DFT results

rev-vdW-DF2 predicts that a 2D sheet of As1 Ga1 Si1 Te1 (two monolayers stacked with a 180° twist, tellurium above silicon) has a binding energy per unit area between the two layers of 0.282 J m⁻².